[HSE06+D3] Sb2S3 [Cm]: total magnetic moment = 0.00 μB/formula unit
[DFT-r2SCAN] NiCo3 [#187]: total magnetic moment = 6.04 μB/formula unit
[DFT-r2SCAN] Zn2RuLu [#225]: total magnetic moment = 0.00 μB/formula unit
[DFT-PBE] Cu2Ba [#227]: total magnetic moment = 0.00 μB/formula unit
[DFT-r2SCAN] PtCuBiS3 [#19]: total magnetic moment = 0.00 μB/formula unit
[DFT-PBEsol] ErSrMg4 [#119] (remark: another spin order may be lower): total magnetic moment = 2.37 μB/formula unit
[DFT-r2SCAN] TiAlBiPbO6 [#160]: total magnetic moment = 0.00 μB/formula unit
[r²SCAN+rVV10] CdGe11Se12 [#26]: total magnetic moment = 0.00 μB/formula unit
[DFT-r2SCAN] K2MgBeP2 [Ibam]: total magnetic moment = 0.00 μB/formula unit
[DFT-PBE] BiNb [#129]: total magnetic moment = 0.00 μB/formula unit
[DFT-r2SCAN] Tl2CrF6 [P-3m1]: total magnetic moment = 0.00 μB/formula unit
[r²SCAN+U] KV(HPO4)(PO4) [Pc] (remark: the magnetic order is undecided): total magnetic moment = 1.00 μB/formula unit
[PBE+U] FeCdLi2F7 [#46]: total magnetic moment = 0.00 μB/formula unit
[AM05] NiFe3 [#223]: total magnetic moment = 8.28 μB/formula unit
[DFT-r2SCAN] MoTiN2 [#166]: total magnetic moment = 0.00 μB/formula unit
[DFT-HSE06] Be2BAsSe2 [#36]: total magnetic moment = 0.00 μB/formula unit